LaNi3Cu2 (P6/mmm) by r2SCAN → electric field gradient (EFG) Vzz at lanthanum nuclei 8.49 ×10²¹ V/m², EFG asymmetry (La) 0.00, size of the La NMR quadrupolar coupling CQ 42.3 MHz, highest zero-field quadrupole resonance frequency of the La nuclei 9.06 MHz, electric field gradient (EFG) Vzz at nickel nuclei -3.59 ×10²¹ V/m², EFG asymmetry (Ni) 0.96
CrMoS4 (P-6m2), at T = 300 K by r2SCAN+rVV10 → third-order force as a percentage of the second-order force for classical thermal displacements 12, percent of heat-carrying phonon scattering due to four-phonon processes 4, tunnelling contribution as a percentage of thermal conductivity 0.00
Na2InVBr6 (P1) by r2SCAN+U+rVV10 → theoretical lowest direct bandgap 0.47 eV
Ba2HfVO6 (I4/mmm) by HSE06 → max abs(m) in V atomic spheres 0.79 μB